Q: What does r2SCAN+rVV10 give for Cs3AcNp2Te6 (C2/m, No. 12)?
A: The m*_DOS (electrons) is 0.76 mₑ, the effective density of states at the conduction band edge at room temperature is 1.6e+19 per cm³, the E(next same-spin CB) − E(lowest CB) is 0.16 eV, the energy separation to the opposite-spin conduction band minimum is 0.26 eV, the effective hole mass is 0.93 mₑ and the DOS effective mass m*_DOS (holes) is 0.71 mₑ.

Q: What does r2SCAN give for Nb3Au2 (I4/mmm, No. 139) (evaluated at temperature T = 600 K)?
A: The cubic anharmonicity of the forces at classical thermal amplitudes as a percentage of the harmonic term is 19, the Γ_4ph as a percentage of Γ_total for heat-carrying phonons is 12 and the tunnelling contribution as a percentage of thermal conductivity is 4.